intermetallic ScPt$_6$Ga in P4/mmm, No. 123
functional: r²SCAN
energy above hull (E$_{hull}$): 0.0 meV per atom
energy of cohesion: 5.92 eV/atom
total density of states (TDOS) at E$_F$: 0.66 per eV per atom
γ$_{band}$: 12.48 mJ/(mol K²)
mass per unit volume: 17.39 g/cm³
formation energy with SOC: -0.766 eV/atom

Ca$_3$InSb$_2$N in Immm, No. 71
functional: r2SCAN+rVV10
energy above hull (E$_{hull}$): 36 meV per atom
energy of cohesion: 3.80 eV/atom
total density of states (TDOS) at E$_F$: 0.07 per eV per atom
γ$_{band}$: 1.19 mJ/(mol K²)
mass per unit volume: 4.77 g/cm³
formation energy with SOC: -0.987 eV/atom

vanadium ruthenium silicide V$_2$Ru$_5$Si in Pbam, No. 55
functional: r²SCAN
energy above hull (E$_{hull}$): 0.0 meV per atom
energy of cohesion: 6.11 eV/atom
total density of states (TDOS) at E$_F$: 0.52 per eV per atom
γ$_{band}$: 9.84 mJ/(mol K²)
mass per unit volume: 10.03 g/cm³

V12NiAl3 in Pmmm
functional: r²SCAN
energy above hull (E$_{hull}$): 80 meV per atom
energy of cohesion: 4.64 eV/atom
total density of states (TDOS) at E$_F$: 1.19 per eV per atom
γ$_{band}$: 45.0 mJ/(mol K²)
mass per unit volume: 5.84 g/cm³